First-principles data

| compound | space group | functional | result |
|---|---|---|---|
| Sc6SnBi2Te3 | C2/m | r²SCAN+rVV10 | number of electrons in occupied 5p states per Te atom 4.7; occupied Te 5p band center relative to the Fermi level -4.35 eV |
| NiTiF6 | R-3 | r²SCAN+U | number of electrons in occupied 3d states per Ni atom 8.1; centre of gravity of the occupied Ni 3d states with respect to the top of the valence band -1.37 eV; number of electrons in occupied 3d states per Ti atom 1.7; centre of gravity of the occupied Ti 3d states with respect to the top of the valence band -3.88 eV; number of electrons in occupied 2p states per F atom 5.6; centre of gravity of the occupied F 2p states with respect to the top of the valence band -2.82 eV |
| NaCaRhCl6 | P-31c | r²SCAN+rVV10 | number of electrons in occupied 4d states per Rh atom 7.6; centre of gravity of the occupied Rh 4d states with respect to the top of the valence band -2.00 eV; number of electrons in occupied 3p states per Cl atom 5.5; centre of gravity of the occupied Cl 3p states with respect to the top of the valence band -2.45 eV |
| C11H11BrO2S | P-1 | r²SCAN+rVV10 | number of electrons in occupied 2p states per C atom 2.9; centre of gravity of the occupied C 2p states with respect to the top of the valence band -4.15 eV; number of electrons in occupied 1s states per H atom 0.7; centre of gravity of the occupied H 1s states with respect to the top of the valence band -5.37 eV; number of electrons in occupied 2p states per O atom 4.8; centre of gravity of the occupied O 2p states with respect to the top of the valence band -2.99 eV |
| Ni(CH3O2N2)2·2H2O | C2/c | r²SCAN+U+rVV10 | number of electrons in occupied 3d states per Ni atom 8.2; centre of gravity of the occupied Ni 3d states with respect to the top of the valence band -2.23 eV; number of electrons in occupied 2p states per C atom 1.5; centre of gravity of the occupied C 2p states with respect to the top of the valence band -6.10 eV; number of electrons in occupied 2p states per O atom 4.9; centre of gravity of the occupied O 2p states with respect to the top of the valence band -3.78 eV |
| RbScCr2O8 | C2/m | r²SCAN | number of electrons in occupied 2p states per O atom 4.7; centre of gravity of the occupied O 2p states with respect to the top of the valence band -1.99 eV |
| Ca8Ir2Pt | Cm | r²SCAN | number of electrons in occupied 5d states per Ir atom 8.9; occupied Ir 5d band center relative to the Fermi level -1.87 eV; number of electrons in occupied 5d states per Pt atom 9.6; occupied Pt 5d band center relative to the Fermi level -2.88 eV |
| Sc3Au2Sn | Cmmm | r²SCAN | number of electrons in occupied 5p states per Sn atom 3.3; occupied Sn 5p band center relative to the Fermi level -3.08 eV |
| Ti4CuInC2 | P-6m2 | r²SCAN | number of electrons in occupied 5p states per In atom 2.4; occupied In 5p band center relative to the Fermi level -2.99 eV; number of electrons in occupied 2p states per C atom 3.4; occupied C 2p band center relative to the Fermi level -3.52 eV |
| LiInBr2 | Pnma | r²SCAN+rVV10 | number of electrons in occupied 5s states per In atom 1.9; centre of gravity of the occupied In 5s states with respect to the top of the valence band -2.46 eV; number of electrons in occupied 5p states per In atom 0.9; number of electrons in occupied 4p states per Br atom 5.5; centre of gravity of the occupied Br 4p states with respect to the top of the valence band -2.31 eV |
| NaLa(SO4)2 | P-1 | r²SCAN | number of electrons in occupied 2p states per O atom 4.8; centre of gravity of the occupied O 2p states with respect to the top of the valence band -2.77 eV |
| TlAgS | Pnma | r²SCAN | number of electrons in occupied 6s states per Tl atom 1.9; centre of gravity of the occupied Tl 6s states with respect to the top of the valence band -5.09 eV; number of electrons in occupied 6p states per Tl atom 1.1; number of electrons in occupied 4d states per Ag atom 9.8; centre of gravity of the occupied Ag 4d states with respect to the top of the valence band -4.04 eV; number of electrons in occupied 3p states per S atom 4.8 |
| Ta5Si | Cmmm | r²SCAN | number of electrons in occupied 5d states per Ta atom 4.0; occupied Ta 5d band center relative to the Fermi level -1.98 eV; number of electrons in occupied 3p states per Si atom 3.0; occupied Si 3p band center relative to the Fermi level -3.62 eV |
| Ba2SrSn2Sb4 | C2/m | r²SCAN+rVV10 | number of electrons in occupied 5p states per Ba atom 6.0; occupied Ba 5p band center relative to the Fermi level -14.49 eV; number of electrons in occupied 5s states per Sn atom 1.7; occupied Sn 5s band center relative to the Fermi level -7.22 eV; number of electrons in occupied 5p states per Sn atom 2.5; number of electrons in occupied 5s states per Sb atom 1.7 |
| DyAl3 | R-3m | r²SCAN | number of electrons in occupied 5d states per Dy atom 2.6; occupied Dy 5d band center relative to the Fermi level -2.32 eV; number of electrons in occupied 3p states per Al atom 2.0; occupied Al 3p band center relative to the Fermi level -3.23 eV |
| MnRh3Zn3 | R-3m | r²SCAN | number of electrons in occupied 3d states per Mn atom 5.4; occupied Mn 3d band center relative to the Fermi level -3.04 eV; number of electrons in occupied 4d states per Rh atom 8.7; occupied Rh 4d band center relative to the Fermi level -2.18 eV; number of electrons in occupied 3d states per Zn atom 10; occupied Zn 3d band center relative to the Fermi level -6.83 eV |
| BaAg4In | F-43m | r²SCAN | number of electrons in occupied 5p states per Ba atom 6.0; occupied Ba 5p band center relative to the Fermi level -13.63 eV; number of electrons in occupied 4d states per Ag atom 9.9; occupied Ag 4d band center relative to the Fermi level -4.74 eV; number of electrons in occupied 5s states per In atom 1.6; occupied In 5s band center relative to the Fermi level -5.04 eV |
| La2Pt3InAl4 | P-4m2 | r²SCAN | number of electrons in occupied 5d states per La atom 2.1; occupied La 5d band center relative to the Fermi level -2.35 eV; number of electrons in occupied 4f states per La atom 0.2; occupied La 4f band center relative to the Fermi level -1.87 eV; number of electrons in occupied 5d states per Pt atom 9.0; occupied Pt 5d band center relative to the Fermi level -3.60 eV |
| Sr2FeIr2 | Immm | r²SCAN | number of electrons in occupied 3d states per Fe atom 6.6; occupied Fe 3d band center relative to the Fermi level -3.08 eV; number of electrons in occupied 5d states per Ir atom 8.4; occupied Ir 5d band center relative to the Fermi level -2.51 eV |
| Tm4Mn4Sn7 | I4/mmm | r²SCAN | number of electrons in occupied 5d states per Tm atom 2.2; occupied Tm 5d band center relative to the Fermi level -2.28 eV; number of electrons in occupied 3d states per Mn atom 5.6; occupied Mn 3d band center relative to the Fermi level -3.07 eV; number of electrons in occupied 5s states per Sn atom 1.4; occupied Sn 5s band center relative to the Fermi level -7.70 eV |
| Ti3Fe2Sn3 | P-62m | r²SCAN | number of electrons in occupied 3d states per Ti atom 3.0; occupied Ti 3d band center relative to the Fermi level -1.73 eV; number of electrons in occupied 3d states per Fe atom 6.9; occupied Fe 3d band center relative to the Fermi level -1.96 eV; number of electrons in occupied 5s states per Sn atom 1.4; occupied Sn 5s band center relative to the Fermi level -8.13 eV |
| PrAs2 | P21/c | r²SCAN | number of electrons in occupied 5d states per Pr atom 2.1; number of electrons in occupied 4s states per As atom 1.6; centre of gravity of the occupied As 4s states with respect to the top of the valence band -10.67 eV; number of electrons in occupied 4p states per As atom 3.5; centre of gravity of the occupied As 4p states with respect to the top of the valence band -2.80 eV |
| FeTcF6 | P-1 | r²SCAN+U | number of electrons in occupied 3d states per Fe atom 6.1; centre of gravity of the occupied Fe 3d states with respect to the top of the valence band -3.36 eV; number of electrons in occupied 4d states per Tc atom 4.5; centre of gravity of the occupied Tc 4d states with respect to the top of the valence band -4.38 eV; number of electrons in occupied 2p states per F atom 5.6; centre of gravity of the occupied F 2p states with respect to the top of the valence band -5.49 eV |
| Rb6O(PO4)Cl | F-43m | r²SCAN | number of electrons in occupied 4p states per Rb atom 6.0; centre of gravity of the occupied Rb 4p states with respect to the top of the valence band -10.81 eV; number of electrons in occupied 3p states per P atom 1.1; centre of gravity of the occupied P 3p states with respect to the top of the valence band -5.12 eV; number of electrons in occupied 2p states per O atom 5.2; centre of gravity of the occupied O 2p states with respect to the top of the valence band -2.26 eV |